Calculations on Ca4GeTe4Se (#79) with DFT-HSE06 yield a volume of the unit cell (Z = 2) of 615.3 Å³.
Calculations on ZrSiC2 (P3m1) with DFT-PBEsol yield a volume of the unit cell (Z = 2) of 105.4 Å³.
With DFT-PBEsol, we obtain for Zr2Ru3PdSi3 (Amm2) a volume of the unit cell (Z = 2) of 268.6 Å³.
Calculations on Y3Ni4Ge4 (#71) with HISS yield a volume of the unit cell of 362.1 Å³, a number of atoms in the cell of 22 and a volume per atom of 16.46 Å³.
With PET-MAD-S 1.6 (machine-learned potential), we obtain for hafnium oxide (HfO2) (#205) a volume of the unit cell of 137.2 Å³ and a number of atoms in the cell of 12.
With DFT-r2SCAN, we obtain for HfAg2In (#216) a volume of the unit cell of 307.8 Å³, a number of atoms in the cell of 16 and a volume per atom of 19.24 Å³.
With DFT-r2SCAN, we obtain for BaSrYCu4O8 (#38) a volume of the unit cell of 391.8 Å³, a number of atoms in the cell of 30 and a volume per atom of 13.06 Å³.
With DFT-PBEsol, we obtain for Ta3V2Al6 (#65) a volume of the unit cell of 340.7 Å³, a number of atoms in the cell of 22 and a volume per atom of 15.48 Å³.
Calculations on SrCdO2 (#62) with DFT-r2SCAN yield a volume of the unit cell of 241.9 Å³ and a number of atoms in the cell of 16.
With DFT-r2SCAN, we obtain for MgAgZn2Se4 (I-42m) a volume of the unit cell (Z = 2) of 390.3 Å³ and a volume per atom of 24.40 Å³.
Calculations on Rb4GaI5 (I4) with DFT-PBEsol yield a volume of the unit cell (20 atoms) of 912.9 Å³ and a volume per atom of 45.64 Å³.
Calculations on Ag3AuIr4(SO4)8 (#12) with DFT-HSE06 yield a volume of the unit cell of 1314 Å³ and a number of formula units Z of 2.
With SCAN+rVV10, we obtain for La3Li3Bi4 (I-43d) a volume of the unit cell (40 atoms) of 1046 Å³.
Calculations on RuTa2O7 (C2/c) with r2SCAN+rVV10 yield a volume of the unit cell (40 atoms) of 456.4 Å³ and a volume per atom of 11.41 Å³.
With DFT-r2SCAN, we obtain for In2Al3P3As2 (#160) a volume of the unit cell (hexagonal axes) of 704.6 Å³ and a number of formula units Z of 3.
Calculations on CuTi4Al5 (#123) with DFT (LDA) yield a volume of the unit cell (Z = 1) of 147.3 Å³.
Calculations on rock salt lead selenide (#225) with DFT-r2SCAN yield a volume of the unit cell of 234.9 Å³ and a number of atoms in the cell of 8.
Calculations on sulfur diiodide (SI2) (#102) with r2SCANh yield a volume of the unit cell (Z = 2) of 240.0 Å³ and a volume per atom of 40.00 Å³.
Calculations on RbNi2Se3 (#166) with DFT-r2SCAN yield a volume of the unit cell (hexagonal axes) of 870.1 Å³ and a number of formula units Z of 6.
Calculations on HfTiO4 (C2/m) with DFT-r2SCAN yield a volume of the unit cell (24 atoms) of 315.0 Å³.
With PET-OMat-S (machine-learned potential), we obtain for GaAlN2 (P3m1) a volume of the unit cell of 89.48 Å³ and a number of formula units Z of 2.
Calculations on CaPu2F11 (#72) with r2SCAN+U yield a volume of the unit cell (56 atoms) of 931.8 Å³.
With OFR2, we obtain for θ-tantalum nitride a volume of the unit cell (2 atoms) of 21.50 Å³ and a volume per atom of 10.75 Å³.
With DFT-PBE, we obtain for HfMo3N4 (#164) a volume of the unit cell (Z = 1) of 84.14 Å³ and a volume per atom of 10.52 Å³.